Formula & System & Functional & Remark & Result \\
\hline
Al₁₈.₁₈O₆₃.₆₄Zr₁₈.₁₈ glass & F interstitial defect, mean over sites, Fermi level at the valence band's top, against F2 molecules & r2SCAN meta-GGA & the same calculation in HSE06 failed its lab check; a learned potential made the glass & defect formation energy E_f in the 0 charge state -1.19 eV; defect formation energy E_f in the -1 charge state -0.85 eV \\
amorphous HfAl2O5 & Ti on Hf's site, mean over sites, Fermi level at the valence band's top, against ω-Ti and hcp Hf & r2SCAN meta-GGA & the same calculation in HSE06 failed its lab check; a learned potential made the glass & defect formation energy E_f in the +1 charge state 1.35 eV; defect formation energy E_f in the 0 charge state 1.62 eV; defect formation energy E_f in the -1 charge state 4.80 eV; defect formation energy E_f in the -2 charge state 9.18 eV \\
amorphous HfSiO4 & Hf on Si's site, mean over sites, Fermi level at the valence band's top, against hcp Hf and Si & r2SCAN meta-GGA & the same calculation in HSE06 failed its lab check; a learned potential made the glass & defect formation energy E_f in the +1 charge state -0.66 eV; defect formation energy E_f in the 0 charge state -0.67 eV; defect formation energy E_f in the -1 charge state 3.71 eV \\
amorphous In2O3 & Fe on In's site, mean over sites, Fermi level at the valence band's top, against bcc Fe and tetragonal In & r2SCAN meta-GGA & the same calculation in HSE06 failed its lab check; a learned potential made the glass; only 2 of 6 sites gave a value & defect formation energy E_f in the -1 charge state 2.97 eV \\
amorphous InGaZnO4 & Ge_Ga center, site-averaged, E_F at VBM, chemical potentials referenced to elemental Ge and α-Ga & r2SCAN meta-GGA & the same calculation in HSE06 failed its lab check; a learned potential made the glass; only 2 of 6 sites gave a value & defect formation energy E_f in the -1 charge state 3.79 eV \\
Na₂₂.₂₂O₅₅.₅₆Si₂₂.₂₂ glass & Ce replacing Si, mean over sites, Fermi level at the valence band's top, against fcc Ce and Si & r2SCAN meta-GGA & the same calculation in HSE06 failed its lab check; a learned potential made the glass & defect formation energy E_f in the +1 charge state -0.33 eV; defect formation energy E_f in the 0 charge state -0.48 eV \\
amorphous Al3O3N & Ga on Al's site, mean over sites, Fermi level at the valence band's top, against α-Ga and fcc Al & r2SCAN meta-GGA & the same calculation in HSE06 failed its lab check in oxides; a learned potential made the glass & defect formation energy E_f in the +1 charge state 2.41 eV; defect formation energy E_f in the 0 charge state 2.78 eV; defect formation energy E_f in the -1 charge state 6.87 eV; defect formation energy E_f in the -2 charge state 9.33 eV \\
CaF2 & Frenkel pair of F, fluorite-type & HSE06 hybrid DFT & - & formation energy at infinite separation (fully ionized defects) 2.55 eV \\